{"formula": "BaSrW₂O₈", "sg": "I4̄", "xc": "HSE06", "remark": "doubtful: it includes the strain energy of another functional's geometry", "mixing energy relative to BaWO₄ and SrWO₄ in the I41/a structure [meV/atom]": 8.938}
{"formula": "Ba₂CrO₄", "sg": "Pnma", "xc": "r2SCAN+U", "remark": "elastically unstable", "second-order elastic constant C44 [GPa]": -9.2, "second-order elastic constant C55 [GPa]": 33.6, "second-order elastic constant C66 [GPa]": 33.7}
{"formula": "Ho2Zn(SO4)2(TeO3)2", "sg": "P-1", "xc": "the study of doping limits (r2SCAN, against HSE06's band edges)", "n-type Fermi-level pinning position below the conduction band edge [eV]": 2.01}
{"formula": "VWAl", "sg": "P3m1", "xc": "r²SCAN", "modulus of rigidity [GPa]": 98.3, "Young's modulus of elasticity [GPa]": 255, "Poisson's coefficient ν": 0.30, "theoretical density [g/cc]": 9.88, "modulus of hydrostatic compression [GPa]": 207, "universal anisotropy": 1.3}
{"formula": "Mo₃Te₄Se₂", "sg": "P6̄m2", "xc": "r2SCAN+rVV10", "EFG Vzz (Se) [×10²¹ V/m²]": -11.3, "(Vxx − Vyy)/Vzz at the Se site": 0.00}
{"formula": "MnCu₃", "sg": "I4/mmm", "xc": "GGA-PBEsol", "ωp for majority-spin electrons [eV]": 5.4, "N(EF) for majority spin [per eV per atom]": 0.14, "majority-spin electron–phonon coupling constant λ": 0.11, "λtr (majority spin)": 0.12, "ωp for minority-spin electrons [eV]": 2.8, "minority-spin electronic density of states N_↓(EF) [per eV per atom]": 0.26}
{"formula": "Li2PbPaCl8", "sg": "P-1", "xc": "r2SCAN+rVV10", "Pb 6s PDOS per atom integrated over occupied states": 2.0, "barycentre of the filled part of the Pb 6s band referenced to the valence band edge Ev [eV]": -7.93, "Pb 6p PDOS per atom integrated over occupied states": 1.2, "Pa 6d PDOS per atom integrated over occupied states": 2.1, "Pa 5f PDOS per atom integrated over occupied states": 1.8, "barycentre of the filled part of the Pa 5f band referenced to the valence band edge Ev [eV]": -1.56}
{"formula": "YbSn3", "sg": "Pm-3m", "xc": "r²SCAN", "E_f [eV atom⁻¹]": -0.42, "experiment": "formation enthalpy -42.1 kcal/mol (AuCu3 type)"}
{"formula": "La₄GeCBi", "sg": "Cmcm", "xc": "r²SCAN", "saturation magnetization [T]": 0.020, "degree of spin polarisation at the Fermi energy [%]": 33}
{"formula": "LaCu₂/ZnO (101̄0)", "xc": "r²SCAN", "interface energy [J/m^2]": -3.03}
{"formula": "Sr3Pd2Ga4", "sg": "C2/m", "xc": "r²SCAN", "plasma frequency [eV]": 4.02, "rms band velocity at the Fermi level [×10⁵ m/s]": 5.29, "electrical resistivity times electron MFP [×10⁻¹⁶ Ω m²]": 17.6, "plasma frequency along the direction where it is lowest [eV]": 2.84, "maximum plasma frequency [eV]": 4.64, "resistivity × MFP along the best axis [×10⁻¹⁶ Ω m²]": 13.8}
{"formula": "RbAsSeO₆", "sg": "P312", "xc": "r²SCAN", "volume per atom [Å^3/atom]": 14.4}
{"formula": "PtS₂", "sg": "R3̄m", "case": "neutral Pt monovacancy (VPt), Pt-rich", "xc": "r2SCAN+rVV10", "Δμ_tot [Bohr magnetons]": 0.0}
{"formula": "CuCoGaO₄", "sg": "Imma", "case": "at T = 300 K", "xc": "r2SCAN+U", "κL along a in a single 100 nm grain [W m-1 K-1]": 12, "lattice contribution to the thermal conductivity along b within one grain of size 100 nm [W m-1 K-1]": 12, "c-axis lattice thermal conductivity of a single 100 nm grain [W m-1 K-1]": 11}
{"formula": "C₁₅H₁₆ClCuN₃O₂", "sg": "P1̄", "xc": "r2SCAN+rVV10", "magnetic moment [μB/atom]": 0.03}
{"formula": "C₁₅H₁₃BrN₂", "sg": "P1̄", "xc": "r2SCAN+rVV10", "average volume of carbon atoms by Bader partitioning [Å3]": 10.0, "average volume of hydrogen atoms by Bader partitioning [Å3]": 6.5, "average volume of nitrogen atoms by Bader partitioning [Å3]": 13.7, "average volume of bromine atoms by Bader partitioning [Å3]": 37.7}
{"formula": "Ta₃V₂C₅", "sg": "C2/m", "case": "P on the C site (P_C) (next to 3 Ta and 3 V), 1 out of 15", "xc": "r²SCAN", "lattice parameter along the a axis [angstrom]": 10.35, "unit cell dimension b [angstrom]": 3.124, "c-axis lattice parameter [angstrom]": 7.590, "⟨dNN⟩ (dopant site, 6-fold coordination) [angstrom]": 2.391, "ΔV_atom/V_atom [%]": 2.841}
{"formula": "SrYF5", "sg": "C2/c", "case": "Zr on Y's site", "xc": "r2SCAN with HSE06 band edges", "(0/1+) defect level above the top of the valence band [eV]": 7.08, "(0/1+) defect level below the bottom of the conduction band [eV]": 2.40, "(1−/0) defect level above the top of the valence band [eV]": 9.07, "(1−/0) defect level below the bottom of the conduction band [eV]": 0.41}
{"formula": "La3Te4", "sg": "I-43d", "xc": "r2SCAN+rVV10, corrected for spin-orbit coupling", "E_f [eV atom⁻¹]": -1.86}
{"formula": "Pt₉Si", "sg": "P4/m", "xc": "r²SCAN", "magnetic moment [μB/atom]": 0.00}
{"formula": "SrCuMnTe₃", "sg": "Cmcm", "xc": "r2SCAN+rVV10", "Te 5p PDOS per atom integrated over occupied states": 4.9, "band center ε_5p − EF of occupied Te states [eV]": -2.78}
{"formula": "La₂CF", "sg": "R3m", "xc": "r²SCAN", "plasma frequency [eV]": 3.53, "rms band velocity at the Fermi level [×10⁵ m/s]": 4.59, "electrical resistivity times electron MFP [×10⁻¹⁶ Ω m²]": 18.9, "plasma frequency along the direction where it is lowest [eV]": 1.51, "maximum plasma frequency [eV]": 4.19, "resistivity × MFP along the best axis [×10⁻¹⁶ Ω m²]": 13.4}
{"formula": "RbBaCl3", "sg": "R3c", "xc": "HSE06", "theoretical direct gap Eg^dir [eV]": 6.51, "theoretical band-gap energy (incl. SOC) [eV]": 6.48}
{"formula": "KYTeSe", "sg": "R3m", "xc": "r2SCAN+rVV10", "energy separation between the two highest valence bands [eV]": 0.00}